C2PCl9 (space group R-3m) was studied in r2SCAN+rVV10, where its V_zz at the P nucleus equals -6.65 ×10²¹ V/m² and its P quadrupolar asymmetry parameter η_Q equals 0.00.
ReNa3Cl7 (space group Cm) was studied in DFT-HSE06, where its theoretical bandgap energy equals 3.18 eV.
Within DFT-HSE06, the point defect V_Sb in Mg2BaSb2 (space group P-3m1) (remark: further charges may be stable) is found to have a trap level E_t − E_v (2+/+) of 0.24 eV, a trap depth E_c − E_t (2+/+) of 1.13 eV, a trap level E_t − E_v (+/0) of 1.34 eV and a trap depth E_c − E_t (+/0) of 0.02 eV.
Sb on Mo's site in MoO3 (space group Pna21) was studied in r2SCAN with HSE06 band edges, where its ZPL (e⁻ capture at q = 0) equals 2.00 eV, its Franck-Condon shift d_FC for capture of an electron by a center of charge 0 equals 1.14 eV, its mean phonon energy ħω for electron capture at q = 0 equals 50 meV, its Huang–Rhys factor (lower bound) for electron capture in the 0 charge state equals 22.5, its classical electron capture barrier for charge state 0 equals 0.16 eV and its luminescence band maximum for radiative capture of an electron by the defect with charge 0 equals 0.86 eV.
Within DFT-r2SCAN, La2Ni4Ge3Si (space group P-4m2) is found to have a formation energy of -0.72 eV/atom.
Within DFT-r2SCAN, Rb2UO4 (space group I4/mmm) is found to have a bulk modulus of 59 GPa.
ZrInSn (space group Cmcm) was studied in r2SCAN+SOC, where its near-Fermi-level density of states (DOS, window half-width ≈ 0.2 eV) equals 0.480 states/eV per atom.
Within r2SCAN + spin-orbit coupling, MgBaAs2 (space group Fmm2) (remark: The undoped crystal's own electrons and holes change the coefficient by 10 μV/K or more up to 10²⁰ per cm³ at 300 K, up to 10²¹ at 600 K and up to 10²¹ at 900 K, and the second set's often at heavier doping and lower temperature too. Those values, of which some even have their sign reversed, hang on the gap, and on giving electrons and holes the same relaxation time. r2SCAN usually makes a gap too narrow. HSE06 gives these bands a gap of 0.12 eV) is found to have a c-axis electrical conductivity per relaxation time σ/τ of the undoped material at 300 K of 27 ×10¹⁸ per Ω m s, a c-axis electrical conductivity per relaxation time σ/τ of the undoped material at 600 K of 56 ×10¹⁸ per Ω m s and a c-axis electrical conductivity per relaxation time σ/τ of the undoped material at 900 K of 81 ×10¹⁸ per Ω m s.